Calculated properties

## orthorhombic Y4GeTe3 in Cmmm
r2SCAN+rVV10 results
unit cell volume: 451.4 Å³
number of atoms in the cell: 16

## B2 CoFe in Pm-3m
DFT (r2SCAN) results
unit cell volume: 22.86 Å³
number of formula units Z: 1

## orthorhombic SiGe in Amm2
MS1 results
unit cell volume: 339.9 Å³
number of formula units Z: 8

## tetragonal ordered CdS0.8Te0.2 in I-4
PET-OMat-S+D3(BJ) (machine-learned potential) results
unit cell volume (20 atoms): 537.4 Å³
volume per atom: 26.87 Å³

## monoclinic NaLi2Rh3O6 in C2/m
PET-OMAD-S (machine-learned potential) results
unit cell volume: 236.7 Å³
number of atoms in the cell: 24

## rhombohedral Y5As in R-3m
optPBE-vdW results
unit cell volume (hexagonal axes): 564.3 Å³
number of formula units Z: 3

## hexagonal LaCu2Si in P6_3/mmc
DFT (r2SCAN) results
unit cell volume: 148.8 Å³
number of formula units Z: 2

## thiospinel magnesium thiochromite
DFT (r2SCAN) results
unit cell volume (56 atoms): 1052 Å³

## rhombohedral Pr2N in R-3m
DFT (r2SCAN) results
unit cell volume (hexagonal axes, Z = 3): 228.1 Å³

## trigonal zinc monoxide in P3m1
rigid-ion Morse (force field) results
unit cell volume (Z = 6): 139.7 Å³
volume per atom: 11.65 Å³

## tetragonal strontium titanium trioxide in I4/mcm
DFT (PBEsol) results
unit cell volume: 236.1 Å³
number of formula units Z: 4
volume per atom: 11.80 Å³

## LiBeZrAu in F-43m
revTPSS results
unit cell volume: 242.5 Å³
number of formula units Z: 4
volume per atom: 15.16 Å³

## monoclinic MgSnGeO5 in C2/c
hybrid DFT (HSE06) results
unit cell volume (Z = 4): 411.8 Å³
volume per atom: 12.87 Å³

## cubic V6PtAl in Pm-3
MACE-MPA-0 (machine-learned potential) results
unit cell volume: 111.1 Å³
number of formula units Z: 1

## tetragonal Na4Ag4Se2TeS in I4mm
DFT (LDA) results
unit cell volume: 495.1 Å³
number of formula units Z: 2

## tetragonal AgCd2GaO4 in I-42m
DFT (r2SCAN) results
unit cell volume (Z = 2): 237.1 Å³

## orthorhombic Ta3MoSi2 in Fmm2
DFT (PBEsol) results
unit cell volume: 370.4 Å³
number of atoms in the cell: 24
volume per atom: 15.43 Å³

## monoclinic Co4Sc3Cr2V3O16 in P2
DFT (r2SCAN) results
unit cell volume (28 atoms): 304.6 Å³

## orthorhombic GaAl2NP2 in Imm2
DFT (PBE) results
unit cell volume (12 atoms): 205.8 Å³

## η2-AlCu in C2/m
DFT (r2SCAN) results
unit cell volume: 273.5 Å³
number of formula units Z: 10
volume per atom: 13.68 Å³

## rhombohedral Mg5PbSSe5 in R3
hybrid DFT (HSE06) results
unit cell volume (hexagonal axes): 983.5 Å³
number of formula units Z: 3

## trigonal ordered Mg0.5Cd0.5Se in P3m1
DFT (PBEsol) results
unit cell volume (4 atoms): 108.8 Å³

## C40 niobium disilicide
r2SCAN+rVV10 results
unit cell volume: 130.4 Å³
number of formula units Z: 3
volume per atom: 14.48 Å³

## trigonal CaAl2Ge2 in P-3m1
PET-MAD-S 1.6 (machine-learned potential) results
unit cell volume (5 atoms): 107.8 Å³

## tetragonal Rb2CoH5 in P4/mmm
DFT (r2SCAN) results
unit cell volume (Z = 1): 129.0 Å³

## diaoyudaoite (sodium β-alumina)
SCAN results
unit cell volume: 608.4 Å³
number of atoms in the cell: 58

## helvite (Be3Mn4Si3O12S)
DFT (r2SCAN) results
unit cell volume: 564.4 Å³
number of atoms in the cell: 46

## monoclinic In7BP6As2 in Pm
MACE-MPA-0+D3(BJ) (machine-learned potential) results
unit cell volume (Z = 1): 392.4 Å³
volume per atom: 24.52 Å³

## Li4Ni3Sn5O16 in P1
r2SCAN+U results
unit cell volume (Z = 1): 305.5 Å³

## rhombohedral CoPd3Cl8 in R-3m
r2SCAN+U results
unit cell volume (hexagonal axes, Z = 3): 825.1 Å³

## monoclinic In4Al2P2Sb3As in Pm
PET-OMAD-S (machine-learned potential) results
unit cell volume (12 atoms): 338.9 Å³

## TiNi2Al3 in P4/mmm
vdW-DF results
unit cell volume: 84.16 Å³
number of atoms in the cell: 6
volume per atom: 14.03 Å³